Computed values

- In5Sn [C2/m]: DFT-r2SCAN electrons per atom (filled shells, In 5s) 1.3, band centre from the Fermi level (filled shells, In 5s) -4.82 eV, electrons per atom (filled shells, In 5p) 1.8, band centre from the Fermi level (filled shells, In 5p) -3.37 eV, electrons per atom (filled shells, Sn 5s) 1.5, band centre from the Fermi level (filled shells, Sn 5s) -6.68 eV
- Pm-3m NiAl(110) on Fm-3m RbCl(110): r2SCAN+rVV10 (remark: this method failed a lab check: work of separation) work of separation 0.322 J/m²
- tetragonal RhScP [P4/nmm, no. 129]: the RPA on formation and cohesion (on r2SCAN's orbitals) cohesive energy by the RPA 5.46 eV per atom, formation energy by the RPA -1.15 eV per atom
- Hf4CO [Pmm2]: DFT-r2SCAN volume 15.8 Å³ per atom
- amorphous Sb2SeS: r2SCAN+rVV10 (remark: a learned potential made the glass; this method failed its lab check; its conductivities tend to be low) Allen-Feldman thermal conductivity (600 K) 0.168 W/(m K)
- monoclinic Sc6SeS5 [C2/m, no. 12]: DFT-r2SCAN plasma frequency 4.15 eV, rms Fermi velocity 5.05 ×10⁵ m/s, resistivity times mean free path 15.5 ×10⁻¹⁶ Ω m², lowest plasma frequency 3.36 eV, highest plasma frequency 4.64 eV, resistivity times mean free path along best axis 12.8 ×10⁻¹⁶ Ω m²
- rhombohedral Zn6MgSe5Te2 [R3m, no. 160]: SCAN+rVV10 calculated smallest direct gap 0.649 eV
- Sn3P4 [P-43m]: DFT-r2SCAN (remark: without LO-TO splitting) top optical phonon 320 cm⁻¹